First-principles data

compound  space group  case  experiment  method  remark  result
HfY₂Rb₃S₆  C2/m  -  -  r²SCAN+rVV10  -  N(E_F) 0.34 per eV per atom
BaLa3Ir  C2/m  -  -  r2SCAN meta-GGA  -  hydrostatic bulk modulus 20.3 GPa
ternary skutterudite Ge3Ir2S3  R-3  S vacancy, site 18f at 0.03 0.19 0.83  -  r²SCAN with HSE06 band edges  further charges may be stable  acceptor ionization energy (0/−) 1.27 eV; (0/−) CTL below the CBM 0.32 eV
ordered In₀.₅Ga₀.₅P₀.₅Sb₀.₅  P3m1  -  -  DFT (PBEsol)  -  formation energy -0.16 eV atom⁻¹
W₂TiSe₂S₄  P3m1  -  -  r²SCAN+rVV10  -  formation energy -0.94 eV atom⁻¹
Mo₂WTe₄S₂  P3m1  -  -  r²SCAN+rVV10  -  volume-normalized absorption cross section of a small nanosphere in water (400–700 nm) 6.5 μm²/μm³; volume-normalized absorption cross section of a small nanosphere in water (700–1350 nm) 0.90 μm²/μm³
Al₃AgNiPtZr₃  P6̄2m  -  -  HISS  -  computed band gap 0.00 eV
Sn₄Pd₂Pr  Pnma  -  -  r²SCAN+rVV10  -  shear modulus μ 24 GPa; modulus of elasticity in tension 65 GPa
barium diselenide  I4/mmm  -  BaSe2 (ThC2 type, C2/c): density = 4.94 g/cm³ (X-ray diffraction)  r²SCAN+rVV10  -  E above hull 78 meV/atom; energy of cohesion 4.11 eV atom⁻¹; ρ_calc 5.05 g/cc
YPdSi  Pmmn  -  -  r2SCAN meta-GGA  -  reflectivity at 450 nm 48 %; reflectivity at 550 nm 47 %; reflectivity at 633 nm 44 %; reflectivity at 650 nm 45 %
HfSrGe₂O₇  C2  -  -  r2SCAN meta-GGA  -  n-type DOS effective mass 0.45 m_e; conduction-band effective DOS at 300 K 7.5e+18 cm⁻³; gap to the next-higher conduction band 1.54 eV; hole effective mass 3.0 m_e; m_dh* 3.9 m_e; N_V (300 K) 2e+20 cm⁻³
GaNi₈Si₂  C2/m  -  -  r2SCAN meta-GGA  -  nickel 3d occupation number per atom 8.9; occupied Ni 3d band centre relative to E_F -2.06 eV; gallium 4s occupation number per atom 1.3; occupied Ga 4s band centre relative to E_F -7.73 eV; gallium 4p occupation number per atom 2.6; occupied Ga 4p band centre relative to E_F -4.13 eV
Pd4CuSb  Cmmm  -  -  r2SCAN meta-GGA  -  plasma frequency 5.85 eV; root mean square (RMS) electron velocity on the Fermi surface 7.13 ×10⁵ m/s; ρλ 10.7 ×10⁻¹⁶ Ω m²; lowest Drude plasma frequency 5.65 eV; ħω_p (max) 5.99 eV; ρλ along the most favorable axis 9.86 ×10⁻¹⁶ Ω m²
Sn₃AuBa  I4mm  -  -  r2SCAN meta-GGA  -  mean Bader basin volume V_Bader of Ba 28.6 Å3; mean Bader basin volume V_Bader of Au 28.9 Å3; mean Bader basin volume V_Bader of Sn 28.5 Å3
Al₄FeMn₃  P4/mmm  -  -  vdW-DF-C09  -  total magnetic moment per atom 0.75 μB/atom
Cu₂CaSiSe₄  I222  -  -  PET-OMat-S+D3(BJ) (machine-learned potential)  -  mean atomic volume 20.8 Å^3/atom